{"compound": "MgZr7O15", "space_group": "P-1", "method": "DFT-r2SCAN", "volume of the unit cell (Z = 2) [Å³]": 534.1}
{"compound": "Br6 Ca1 Cs2 Sr1", "space_group": "Fm-3m", "method": "MACE-MPA-0 (machine-learned potential)", "volume of the unit cell [Å³]": 1632, "number of atoms in the cell": 40}
{"compound": "Hf1 N2 Zr1", "space_group": "I4_1/amd", "method": "PET-OMat-S (machine-learned potential)", "volume of the unit cell [Å³]": 190.3, "number of atoms in the cell": 16}
{"compound": "orthorhombic tridymite (silica)", "space_group": "C222_1", "method": "DFT-PBEsol", "volume of the unit cell (24 atoms) [Å³]": 369.2}
{"compound": "Ca1 S4 Sr1", "space_group": "P4/nbm", "method": "mBEEF", "volume of the unit cell [Å³]": 278.0, "number of formula units Z": 2}
{"compound": "SnS2", "space_group": "Fm-3m", "method": "SevenNet-0 (machine-learned potential)", "volume of the unit cell [Å³]": 258.6, "number of atoms in the cell": 12}
{"compound": "Si2C3H6", "space_group": "R-3c", "method": "DFT-r2SCAN", "volume of the unit cell (hexagonal axes) [Å³]": 576.2, "number of formula units Z": 6}
{"compound": "NiFe2O4", "space_group": "P4122", "method": "r2SCAN+U", "volume of the unit cell (28 atoms) [Å³]": 291.8}
{"compound": "Cr4 Nb1 Ta1", "space_group": "F-43m", "method": "DFT-r2SCAN", "volume of the unit cell [Å³]": 329.0, "number of formula units Z": 4}
{"compound": "Ir2 Lu1 Ti2", "space_group": "I4/mmm", "method": "DFT-r2SCAN", "volume of the unit cell [Å³]": 188.5, "number of formula units Z": 2}
{"compound": "Cd1 Mg2 S1 Se3 Zn1", "space_group": "Cm", "method": "DFT-r2SCAN", "volume of the unit cell (32 atoms) [Å³]": 801.0}
{"compound": "Re1 S1 Te1", "space_group": "F-43m", "method": "DFT-PBE", "volume of the unit cell (Z = 16) [Å³]": 1049}
{"compound": "delafossite copper scandium oxide", "space_group": "R-3m", "method": "DFT-PBE", "volume of the unit cell (hexagonal axes, 12 atoms) [Å³]": 156.2}
{"compound": "GeZrO3", "space_group": "Pm-3m", "method": "DFT-PBEsol", "volume of the unit cell (Z = 1) [Å³]": 67.88, "volume per atom [Å³]": 13.58}
{"compound": "germania", "space_group": "Pa-3", "method": "AM05", "volume of the unit cell [Å³]": 104.3, "number of atoms in the cell": 12, "volume per atom [Å³]": 8.692}
{"compound": "Hg3 S4 Zn1", "space_group": "P-43m", "method": "DFT-PBEsol", "volume of the unit cell [Å³]": 189.8, "number of formula units Z": 1}